DFT results

Crystal; Symmetry; Theory; Remark; Result
MnCd3O4; Pmmm; HSEsol; not the ground state; M_tot 5.00 μB per formula unit
chromium germanide CrGe; C2/m, monoclinic; r2SCAN; -; magnetic moment 0.00 μB/formula unit
Fe-Rh-Pt-Ni compound FeRhPtNi; Pmmm, orthorhombic; PBEsol; another spin order may be lower; magnetic moment per formula unit 4.77 μB
Ge3VO8; Cmmm, orthorhombic; r2SCAN; -; total spin moment 0.00 μB/formula unit
Ta2VCAs; Cmcm, orthorhombic; r2SCAN; -; net magnetic moment 0.00 μB per formula unit
SrCaMn4Ge4; Cmmm; PBEsol; another spin order may be lower; net magnetic moment 8.28 μB/formula unit
Y-Be compound YBe2; Fd-3m, cubic; r2SCAN; -; total magnetic moment 0.00 μB/formula unit
PuPd; Pnma; PBEsol+SOC; -; magnetic moment 5.06 μB/formula unit